DFT results

Crystal, Theory, Result
α2-Ti3Al (0001) grown on trigonal Ag2BaS2 (0001), r2SCAN+rVV10, shortest distance across 2.44 Å; interface dipole 0.73 eV
MAX-phase Ti2AlN (0001) grown on rhombohedral InSe (0001), r2SCAN+rVV10, shortest distance across 2.45 Å; interface dipole -0.19 eV
Cmcm BaPd(010) on P-3c1 Mg4Nb2O9(0001), r2SCAN+rVV10, shortest distance across 2.60 Å; interface dipole -0.21 eV
"cubic RuAl (110) grown on half-Heusler VFeSb (110), fit 2", r2SCAN+rVV10, shortest distance across 2.38 Å; interface dipole 0.767 eV
I4/mcm Ta2B(101) on C2/c Bi2Se3O10(110), r2SCAN+rVV10, shortest distance across 1.82 Å; interface dipole -1.95 eV
bcc Na (111) grown on rhombohedral RbTmO2 (0001), r2SCAN+rVV10, shortest distance across 4.17 Å; interface dipole 1.24 eV
CsCl-type PrCd (100) grown on tetragonal Pb2ZrTiO6 (100) [perovskite (110)], r2SCAN+rVV10, shortest distance across 2.31 Å; interface dipole -1.03 eV
orthorhombic YSi (010) grown on hexagonal CrSi2 (10-10), r2SCAN+rVV10, shortest distance across 2.39 Å
hcp Os (10-10) grown on tetragonal Bi2O2Se (112), r2SCAN+rVV10, shortest distance across 2.12 Å
delafossite PtCoO2 (01-12) grown on orthorhombic PbZrO3 (001), r2SCAN+rVV10, shortest distance across 1.98 Å; interface dipole 1.26 eV
cubic ThN (111) grown on monoclinic Ga2S3 (010), r2SCAN+rVV10, shortest distance across 2.68 Å
TiSi2 (010) (Cmcm) grown on cubic RbF (100), r2SCAN+rVV10, shortest distance across 1.75 Å; interface dipole 2.57 eV